Computed values

Ni3Sn4(20-1) [C2/m] with a NiTe2(0001) [P-3m1] overlayer by r²SCAN+rVV10 -> work of separation 1.24 J/m², shortest distance across 2.54 Å, contact potential 0.30 eV
Ba4Ta2O9(0001) [P63/m] with a TiSi2(001) [Fddd] overlayer by r²SCAN+rVV10 (remark: this method failed a lab check: work of separation) -> work of separation 0.244 J/m²
Cu2HgSiTe4(001) [I-42m] with a KCl(100) [Fm-3m] overlayer by r²SCAN+rVV10 -> work of separation 0.295 J/m², shortest distance across 2.40 Å, interface dipole -1.03 eV
PtCoO2(01-12) [R-3m] with a Cr(100) [Im-3m] overlayer by r²SCAN+rVV10 -> work of separation 3.31 J/m², shortest distance across 2.06 Å, contact potential -1.24 eV
R-3c Al2O3(01-12) on Pbca HfO2(001) by r²SCAN+rVV10 -> work of separation 3.09 J/m², shortest distance across 1.77 Å, interface dipole -1.19 eV
SrNb2O6(010) [P21/c] with a ZnTe(110) [F-43m] overlayer by r²SCAN+rVV10 -> work of separation 0.45 J/m², shortest distance across 2.05 Å, interface dipole 0.84 eV
BN(0001) [P63/mmc] with a KBr(100) [Fm-3m] overlayer by r²SCAN+rVV10 -> work of separation 0.250 J/m², shortest distance across 3.41 Å, interface dipole 0.197 eV
NbN(100) [Fm-3m] with a RuO2(110) [P42/mnm] overlayer by r²SCAN+rVV10 -> work of separation 3.02 J/m², shortest distance across 1.85 Å, contact potential 2.24 eV
PtSe2(0001) [P-3m1] with a Hf3AlN(001) [Cmcm] overlayer by r²SCAN+rVV10 -> work of separation 1.83 J/m², shortest distance across 2.59 Å, contact potential -1.24 eV
P-3m1 Ge2Sb2Te5(0001) on R-3m RbLaS2(0001) by r²SCAN+rVV10 -> work of separation 0.22 J/m², shortest distance across 3.82 Å, interface dipole 1.92 eV
Fd-3m CoAl2O4(110) on F-43m ZnSe(110) by r²SCAN+rVV10 -> work of separation 1.07 J/m², shortest distance across 1.95 Å, interface dipole -0.150 eV
NbRuSb(100) [F-43m] with a PtGeSe(010) [Pca21] overlayer by r²SCAN+rVV10 -> work of separation 2.38 J/m², shortest distance across 2.60 Å, interface dipole 1.29 eV